1. CdZn3Te4 in R3m: SevenNet-l3i5 (machine-learned potential) unit-cell volume (hexagonal axes) 748.8 Å³, number of formula units Z 3
2. BaMgWO5 in P2_1/c: DFT (r2SCAN) volume of the unit cell 471.0 Å³, number of formula units Z 4